{"compound": "orthorhombic Sr2PtAgSn2", "space_group": "Pmc2_1, #26", "method": "r²SCAN", "energy above the ground-state hull [meV atom⁻¹]": 38, "energy of cohesion [eV per atom]": 3.83, "total DOS at the Fermi energy [per eV per atom]": 0.49, "unrenormalized Sommerfeld coefficient γ0 [mJ/(mol K²)]": 6.96, "ρ [g/cc]": 7.70, "SOC-corrected formation energy [eV per atom]": -0.709}
{"compound": "orthorhombic CoPa2ZrS5", "space_group": "Cmc2_1, #36", "method": "r²SCAN", "energy above the ground-state hull [meV atom⁻¹]": 59, "energy of cohesion [eV per atom]": 5.86, "total DOS at the Fermi energy [per eV per atom]": 0.39, "unrenormalized Sommerfeld coefficient γ0 [mJ/(mol K²)]": 8.28, "ρ [g/cc]": 7.64, "SOC-corrected formation energy [eV per atom]": -1.641}
{"compound": "tetragonal Sc2TaNbGe2", "space_group": "P-4m2, #115", "method": "PBEsol+DMFT", "γel [mJ/(mol K²)]": 19.104}
{"compound": "trigonal Ti3Ta2AlC2", "space_group": "P3m1, #156", "method": "PBEsol+DMFT", "γel [mJ/(mol K²)]": 13.912}
{"compound": "orthorhombic Ba3ZrF10", "space_group": "Cmcm, #63", "method": "r²SCAN", "CV at 50 K [J/(mol K)]": 78, "CV at 100 K [J/(mol K)]": 172, "CV at 200 K [J/(mol K)]": 273, "CV at 298 K [J/(mol K)]": 309, "CV at 600 K [J/(mol K)]": 339, "CV at 1000 K [J/(mol K)]": 346}
{"compound": "monoclinic GeOSe", "space_group": "P2_1/c, #14", "method": "r2SCAN+rVV10", "phonon contribution to the entropy (T = 50 K) [J/(mol K)]": 14.4, "phonon contribution to the entropy (T = 100 K) [J/(mol K)]": 33.6, "phonon contribution to the entropy (T = 200 K) [J/(mol K)]": 65.1, "phonon contribution to the entropy (T = 298 K) [J/(mol K)]": 88.2, "phonon contribution to the entropy (T = 600 K) [J/(mol K)]": 135.0, "phonon contribution to the entropy (T = 1000 K) [J/(mol K)]": 171.6}
{"compound": "monoclinic NiZnBi", "space_group": "P2_1/m, #11", "method": "r²SCAN", "energy above the ground-state hull [meV atom⁻¹]": 134, "energy of cohesion [eV per atom]": 2.84, "total DOS at the Fermi energy [per eV per atom]": 0.32, "unrenormalized Sommerfeld coefficient γ0 [mJ/(mol K²)]": 2.28, "ρ [g/cc]": 10.2, "SOC-corrected formation energy [eV per atom]": 0.004}
{"compound": "orthorhombic TiPdGe", "space_group": "Pnma, #62", "method": "PBEsol", "frequency of the lowest Γ-point optical mode (negative values denote imaginary frequencies) [cm^-1]": 86.99, "mean coefficient of linear thermal expansion at room temperature [ppm/°C]": 9.588, "Grüneisen coefficient at a temperature of 300 K": 1.888, "constant-pressure heat capacity (Cp) at room temperature [J/(mol K)]": 71.52, "S(298.15 K) [J/(mol K)]": 91.47}
{"compound": "Heusler TiCo2Al", "method": "PBEsol+DMFT", "γel [mJ/(mol K²)]": 17.584}
{"compound": "tetragonal CrPd9Sn2", "space_group": "P4/mmm, #123", "method": "r²SCAN", "energy above the ground-state hull [meV atom⁻¹]": 20, "energy of cohesion [eV per atom]": 4.28, "total DOS at the Fermi energy [per eV per atom]": 0.70, "unrenormalized Sommerfeld coefficient γ0 [mJ/(mol K²)]": 19.8, "ρ [g/cc]": 11.05, "SOC-corrected formation energy [eV per atom]": -0.363}
{"compound": "Na3Mn2ZrSe6", "space_group": "C2/m", "method": "r²SCAN", "energy above the ground-state hull [meV atom⁻¹]": 19, "energy of cohesion [eV per atom]": 3.80, "total DOS at the Fermi energy [per eV per atom]": 0.25, "unrenormalized Sommerfeld coefficient γ0 [mJ/(mol K²)]": 7.1, "ρ [g/cc]": 4.58}
{"compound": "orthorhombic Y4CoPt3", "space_group": "Pmm2, #25", "method": "r²SCAN", "energy above the ground-state hull [meV atom⁻¹]": 61, "energy of cohesion [eV per atom]": 5.78, "total DOS at the Fermi energy [per eV per atom]": 0.70, "unrenormalized Sommerfeld coefficient γ0 [mJ/(mol K²)]": 13.28, "ρ [g/cc]": 9.40, "SOC-corrected formation energy [eV per atom]": -0.980}
{"compound": "Sc3Cr2Mn7", "space_group": "C2", "method": "r²SCAN", "energy above the ground-state hull [meV atom⁻¹]": 72, "energy of cohesion [eV per atom]": 3.51, "total DOS at the Fermi energy [per eV per atom]": 0.79, "unrenormalized Sommerfeld coefficient γ0 [mJ/(mol K²)]": 22.3, "ρ [g/cc]": 5.10}
{"compound": "CsAuS", "space_group": "Cmcm", "method": "r2SCAN+rVV10", "CV at 50 K [J/(mol K)]": 42.3, "CV at 100 K [J/(mol K)]": 56.1, "CV at 200 K [J/(mol K)]": 67.5, "CV at 298 K [J/(mol K)]": 71.1, "CV at 600 K [J/(mol K)]": 73.8, "CV at 1000 K [J/(mol K)]": 74.4}
{"compound": "tetragonal Ca2Zn4GaAl3", "space_group": "P-4m2, #115", "method": "r²SCAN", "energy above the ground-state hull [meV atom⁻¹]": 59, "energy of cohesion [eV per atom]": 2.67, "total DOS at the Fermi energy [per eV per atom]": 0.34, "unrenormalized Sommerfeld coefficient γ0 [mJ/(mol K²)]": 8.1, "ρ [g/cc]": 4.28}
{"compound": "rhombohedral VTe2", "space_group": "R3m, #160", "system": "at 0.5 GPa", "method": "PBEsol+DMFT", "γel [mJ/(mol K²)]": 17.979}